formula & symmetry & system & method & remark & result \\
\hline
silver gallium germanium sulfide (AgGaGeS4) & No. 82 & iron dopant on a gallium site (FeGa), in the growth that favours it most & r2SCAN with HSE06 band edges & further charges may be stable & formation energy with Fermi level at valence band top (charge +3) 0.82 eV; formation energy with Fermi level at valence band top (charge +2) 0.46 eV; formation energy with Fermi level at valence band top (charge +1) 0.45 eV; formation energy with Fermi level at valence band top (charge 0) 0.30 eV; formation energy with Fermi level at valence band top (charge -1) 2.03 eV \\
C6H4CuN5 & No. 2 & - & r2SCAN+rVV10 & - & electrons per atom (filled shells, Cu 3d) 9.7; band centre from the valence band top (filled shells, Cu 3d) -0.85 eV; electrons per atom (filled shells, C 2p) 2.4; band centre from the valence band top (filled shells, C 2p) -6.09 eV; electrons per atom (filled shells, N 2p) 3.1; band centre from the valence band top (filled shells, N 2p) -5.50 eV \\
KNdPdO3 & No. 12 & conduction-band electrons & hybrid DFT (HSE06) & - & Seebeck coefficient at 900 K (doping 1e+18 per cm³) -710 μV/K; Seebeck coefficient at 900 K (doping 1e+19 per cm³) -512 μV/K; Seebeck coefficient at 900 K (doping 1e+20 per cm³) -314 μV/K; Seebeck coefficient at 900 K (doping 1e+21 per cm³) -119 μV/K \\
NdCoSi & No. 129 & - & DFT (r2SCAN) & - & density 6.72 g/cm³; energy above competing phases -59 meV/atom; states at Fermi level 0.32 per eV per atom \\
nickel(III) fluoride (NiF3) & No. 148 & (10-11) face, terminated by F over F and Ni, from the bulk band edges & hybrid DFT (HSE06) & The electron affinity lies outside the usual range, so it may be wrong & surface ionization energy 11.9 eV \\
GeC & P-4m2 & - & DFT (r2SCAN) & - & density 5.623 g/cm³; mean distance to the nearest neighbour 1.907 Å; lattice constant a 3.217 Å; lattice constant c 9.662 Å; mean distance from the Ge site to its 2 nearest neighbours 1.964 Å \\
Ca2CeH8 & Immm & - & DFT (r2SCAN) & - & electron effective mass 25.00 electron masses \\
Ni2InSe2S & No. 9 & - & DFT (r2SCAN) & - & electrons per atom (filled shells, Ni 3d) 8.6; band centre from the Fermi level (filled shells, Ni 3d) -2.49 eV; electrons per atom (filled shells, In 5s) 1.1; band centre from the Fermi level (filled shells, In 5s) -6.93 eV; electrons per atom (filled shells, In 5p) 1.6; electrons per atom (filled shells, Se 4p) 4.6 \\
HfCr2Al4 & No. 139 & - & DFT (r2SCAN) & - & plasma frequency 1.11 eV; rms Fermi velocity 2.13 ×10⁵ m/s; resistivity times mean free path 89.8 ×10⁻¹⁶ Ω m²; lowest plasma frequency 0.99 eV; highest plasma frequency 1.17 eV; resistivity times mean free path along best axis 86.4 ×10⁻¹⁶ Ω m² \\
GaGe2Bi & No. 122 & - & r2SCAN+rVV10 & - & bulk modulus 55 GPa \\
Al2GeSe & No. 115 & - & r2SCAN+rVV10 & - & magnetic moment 0.0 μB per atom \\
yttrium orthoscandate (YScO3) & No. 62 & - & G₀W₀@r2SCAN & - & theoretical excess of the least direct gap over the band gap by G0W0, before the exciton 0.04 eV \\
CaAg2 & No. 74 & hafnium dopant on a calcium site (HfCa), 1 in 8 & DFT (LDA) & doubtful: it includes the strain energy of another functional's geometry & substitution energy 1.8 eV \\
AgSn5 & No. 65 & - & BEEF-vdW & doubtful: it relaxed to a cell whose proportions differ from the given one's by over 8% & density of states within about 0.2 eV of the Fermi level 0.476 states/eV per atom \\
V2Sn3SSe9 & No. 156 & on the lattice of Ta2Sn3SSe9 & PBEsol+DMFT & - & largest lasting moment of a d shell in the paramagnet 1.106 μB; largest instantaneous moment of a d shell 2.021 μB; mass enhancement of the quasiparticles 2.041 \\
Cs3In3P2 & R-3m & - & DFT (r2SCAN) & - & volume 34 Å³ per atom \\